Calculated properties

HSE06 + SOC run on Au2TeS (Cm) finished: intrinsic electrical conductivity in the most conductive direction divided by the relaxation time at 300 K = 7.7 ×10¹⁸ per Ω m s, intrinsic electrical conductivity in the most conductive direction divided by the relaxation time at 600 K = 13 ×10¹⁸ per Ω m s, intrinsic electrical conductivity in the most conductive direction divided by the relaxation time at 900 K = 21 ×10¹⁸ per Ω m s, second-highest principal conductivity over scattering time at 300 K without doping = 6.5 ×10¹⁸ per Ω m s, second-highest principal conductivity over scattering time at 600 K without doping = 12 ×10¹⁸ per Ω m s, second-highest principal conductivity over scattering time at 900 K without doping = 19 ×10¹⁸ per Ω m s
HSE06 + SOC run on germanium monotelluride (GeTe) (No. 62) finished: undoped conductivity σ along lattice vector a divided by scattering time τ at 300 K = 0.00043 ×10¹⁸ per Ω m s, undoped conductivity σ along lattice vector a divided by scattering time τ at 600 K = 0.12 ×10¹⁸ per Ω m s, undoped conductivity σ along lattice vector a divided by scattering time τ at 900 K = 1.0 ×10¹⁸ per Ω m s, undoped conductivity σ along lattice vector b divided by scattering time τ at 300 K = 0.00016 ×10¹⁸ per Ω m s, undoped conductivity σ along lattice vector b divided by scattering time τ at 600 K = 0.047 ×10¹⁸ per Ω m s, undoped conductivity σ along lattice vector b divided by scattering time τ at 900 K = 0.42 ×10¹⁸ per Ω m s
r²SCAN + SOC run on Al3AsTe3 (Cm) (remark: The undoped crystal's own electrons and holes change the coefficient by 10 μV/K or more up to 10¹⁹ per cm³ at 900 K, and the second set's often at heavier doping and lower temperature too. Those values hang on the gap, and on giving electrons and holes the same relaxation time. r2SCAN usually makes a gap too narrow. HSE06 gives these bands a gap of 1.13 eV) finished: intrinsic electrical conductivity in the most conductive direction divided by the relaxation time at 600 K = 0.0049 ×10¹⁸ per Ω m s, intrinsic electrical conductivity in the most conductive direction divided by the relaxation time at 900 K = 0.13 ×10¹⁸ per Ω m s, second-highest principal conductivity over scattering time at 600 K without doping = 0.0041 ×10¹⁸ per Ω m s, second-highest principal conductivity over scattering time at 900 K without doping = 0.10 ×10¹⁸ per Ω m s, intrinsic conductivity per relaxation time σ/τ at 600 K along the least conductive axis = 0.0012 ×10¹⁸ per Ω m s, intrinsic conductivity per relaxation time σ/τ at 900 K along the least conductive axis = 0.030 ×10¹⁸ per Ω m s
HSE06 + SOC run on thorium diarsenide (ThAs2) (No. 62) finished: intrinsic σ/τ along c at 300 K = 7.8 ×10¹⁸ per Ω m s, intrinsic σ/τ along c at 600 K = 9.6 ×10¹⁸ per Ω m s, intrinsic σ/τ along c at 900 K = 13 ×10¹⁸ per Ω m s
r²SCAN + SOC run on CaMg2SbAs (No. 156) (remark: The undoped crystal's own electrons and holes change the coefficient by 10 μV/K or more up to 10¹⁸ per cm³ at 900 K, and the second set's often at heavier doping and lower temperature too. Those values hang on the gap, and on giving electrons and holes the same relaxation time. r2SCAN usually makes a gap too narrow. HSE06 gives these bands a gap of 1.36 eV) finished: undoped conductivity σ along lattice vector a divided by scattering time τ at 600 K = 0.00010 ×10¹⁸ per Ω m s, undoped conductivity σ along lattice vector a divided by scattering time τ at 900 K = 0.0091 ×10¹⁸ per Ω m s, intrinsic σ/τ along c at 600 K = 3.2e-05 ×10¹⁸ per Ω m s, intrinsic σ/τ along c at 900 K = 0.0031 ×10¹⁸ per Ω m s
r²SCAN + SOC run on tetragonal thallium monoselenide (remark: The undoped crystal's own electrons and holes change the coefficient by 10 μV/K or more up to 10¹⁸ per cm³ at 300 K, up to 10¹⁹ at 600 K and up to 10²⁰ at 900 K, and the second set's often at heavier doping and lower temperature too. Those values, of which some even have their sign reversed, hang on the gap, and on giving electrons and holes the same relaxation time. r2SCAN usually makes a gap too narrow. HSE06 gives these bands a gap of 0.44 eV) finished: intrinsic σ/τ at 300 K = 0.14 ×10¹⁸ per Ω m s, intrinsic σ/τ at 600 K = 1.3 ×10¹⁸ per Ω m s, intrinsic σ/τ at 900 K = 3.4 ×10¹⁸ per Ω m s
r²SCAN + SOC run on barium magnesium germanide BaMg4Ge3 (No. 123) (remark: The undoped crystal's own electrons and holes change the coefficient by 10 μV/K or more up to 10²⁰ per cm³ at 300 K, up to 10²¹ at 600 K and up to 10²¹ at 900 K, and the second set's often at heavier doping and lower temperature too. Those values hang on the overlap, and on giving electrons and holes the same relaxation time. r2SCAN can close a real gap. HSE06 gives these bands no gap) finished: undoped conductivity σ along lattice vector a divided by scattering time τ at 300 K = 24 ×10¹⁸ per Ω m s, undoped conductivity σ along lattice vector a divided by scattering time τ at 600 K = 30 ×10¹⁸ per Ω m s, undoped conductivity σ along lattice vector a divided by scattering time τ at 900 K = 38 ×10¹⁸ per Ω m s, intrinsic σ/τ along c at 300 K = 22 ×10¹⁸ per Ω m s, intrinsic σ/τ along c at 600 K = 24 ×10¹⁸ per Ω m s, intrinsic σ/τ along c at 900 K = 28 ×10¹⁸ per Ω m s
r²SCAN + SOC run on TlSe-type indium monotelluride (remark: The undoped crystal's own electrons and holes change the coefficient by 10 μV/K or more up to 10¹⁹ per cm³ at 300 K, up to 10²⁰ at 600 K and up to 10²⁰ at 900 K, and the second set's often at heavier doping and lower temperature too. Those values, of which some even have their sign reversed, hang on the overlap, and on giving electrons and holes the same relaxation time. r2SCAN can close a real gap. HSE06 gives these bands a gap of 0.15 eV) finished: undoped conductivity σ along lattice vector a divided by scattering time τ at 300 K = 3.0 ×10¹⁸ per Ω m s, undoped conductivity σ along lattice vector a divided by scattering time τ at 600 K = 6.2 ×10¹⁸ per Ω m s, undoped conductivity σ along lattice vector a divided by scattering time τ at 900 K = 10 ×10¹⁸ per Ω m s, intrinsic σ/τ along c at 300 K = 2.4 ×10¹⁸ per Ω m s, intrinsic σ/τ along c at 600 K = 4.7 ×10¹⁸ per Ω m s, intrinsic σ/τ along c at 900 K = 7.5 ×10¹⁸ per Ω m s
r²SCAN + SOC run on Ca2ZnPN (P21/m) finished: intrinsic electrical conductivity in the most conductive direction divided by the relaxation time at 600 K = 0.00031 ×10¹⁸ per Ω m s, intrinsic electrical conductivity in the most conductive direction divided by the relaxation time at 900 K = 0.025 ×10¹⁸ per Ω m s, second-highest principal conductivity over scattering time at 600 K without doping = 5.9e-05 ×10¹⁸ per Ω m s, second-highest principal conductivity over scattering time at 900 K without doping = 0.0045 ×10¹⁸ per Ω m s, intrinsic conductivity per relaxation time σ/τ at 600 K along the least conductive axis = 4.4e-05 ×10¹⁸ per Ω m s, intrinsic conductivity per relaxation time σ/τ at 900 K along the least conductive axis = 0.0032 ×10¹⁸ per Ω m s
r²SCAN + SOC run on bismuth indium sulfide Bi2In4S9 (No. 11) finished: intrinsic electrical conductivity in the most conductive direction divided by the relaxation time at 900 K = 0.00038 ×10¹⁸ per Ω m s, second-highest principal conductivity over scattering time at 900 K without doping = 7.6e-05 ×10¹⁸ per Ω m s
r²SCAN + SOC run on Ag2HgSiSeS3 (No. 8) (remark: The undoped crystal's own electrons and holes change the coefficient by 10 μV/K or more up to 10¹⁸ per cm³ at 600 K and up to 10¹⁹ at 900 K, and the second set's often at heavier doping and lower temperature too. Those values, of which some even have their sign reversed, hang on the gap, and on giving electrons and holes the same relaxation time. r2SCAN usually makes a gap too narrow. HSE06 gives these bands a gap of 1.33 eV) finished: intrinsic σ/τ at 600 K = 0.0078 ×10¹⁸ per Ω m s, intrinsic σ/τ at 900 K = 0.12 ×10¹⁸ per Ω m s
r²SCAN + SOC run on Li3SmBi2 (P-3m1) (remark: The undoped crystal's own electrons and holes change the coefficient by 10 μV/K or more up to 10²⁰ per cm³ at 300 K, up to 10²⁰ at 600 K and up to 10²⁰ at 900 K, and the second set's often at heavier doping and lower temperature too. Those values, of which some even have their sign reversed, hang on the overlap, and on giving electrons and holes the same relaxation time. r2SCAN can close a real gap. In the DFT code and without spin-orbit coupling, HSE06 gives these bands no gap) finished: intrinsic σ/τ at 300 K = 36 ×10¹⁸ per Ω m s, intrinsic σ/τ at 600 K = 39 ×10¹⁸ per Ω m s, intrinsic σ/τ at 900 K = 43 ×10¹⁸ per Ω m s
r²SCAN + SOC run on AgGaP2S6 (No. 5) finished: intrinsic electrical conductivity in the most conductive direction divided by the relaxation time at 900 K = 0.0022 ×10¹⁸ per Ω m s, second-highest principal conductivity over scattering time at 900 K without doping = 0.0021 ×10¹⁸ per Ω m s, intrinsic conductivity per relaxation time σ/τ at 900 K along the least conductive axis = 0.0012 ×10¹⁸ per Ω m s
r²SCAN + SOC run on BaCuAs (P63/mmc) (remark: The undoped crystal's own electrons and holes change the coefficient by 10 μV/K or more up to 10²⁰ per cm³ at 300 K, up to 10²⁰ at 600 K and up to 10²⁰ at 900 K, and the second set's often at heavier doping and lower temperature too. Those values, of which some even have their sign reversed, hang on the overlap, and on giving electrons and holes the same relaxation time. r2SCAN can close a real gap. HSE06 gives these bands a gap of 0.10 eV) finished: undoped conductivity σ along lattice vector a divided by scattering time τ at 300 K = 19 ×10¹⁸ per Ω m s, undoped conductivity σ along lattice vector a divided by scattering time τ at 600 K = 23 ×10¹⁸ per Ω m s, undoped conductivity σ along lattice vector a divided by scattering time τ at 900 K = 29 ×10¹⁸ per Ω m s, intrinsic σ/τ along c at 300 K = 6.8 ×10¹⁸ per Ω m s, intrinsic σ/τ along c at 600 K = 8.0 ×10¹⁸ per Ω m s, intrinsic σ/τ along c at 900 K = 9.4 ×10¹⁸ per Ω m s
HSE06 + SOC run on ZnSnSbP (Cc) finished: intrinsic electrical conductivity in the most conductive direction divided by the relaxation time at 600 K = 0.00082 ×10¹⁸ per Ω m s, intrinsic electrical conductivity in the most conductive direction divided by the relaxation time at 900 K = 0.033 ×10¹⁸ per Ω m s, second-highest principal conductivity over scattering time at 600 K without doping = 0.00042 ×10¹⁸ per Ω m s, second-highest principal conductivity over scattering time at 900 K without doping = 0.018 ×10¹⁸ per Ω m s, intrinsic conductivity per relaxation time σ/τ at 600 K along the least conductive axis = 0.00023 ×10¹⁸ per Ω m s, intrinsic conductivity per relaxation time σ/τ at 900 K along the least conductive axis = 0.011 ×10¹⁸ per Ω m s
HSE06 + SOC run on strontium calcium arsenide Sr2CaAs2 (No. 72) finished: undoped conductivity σ along lattice vector a divided by scattering time τ at 900 K = 0.00019 ×10¹⁸ per Ω m s, undoped conductivity σ along lattice vector b divided by scattering time τ at 900 K = 0.00020 ×10¹⁸ per Ω m s, intrinsic σ/τ along c at 900 K = 0.00024 ×10¹⁸ per Ω m s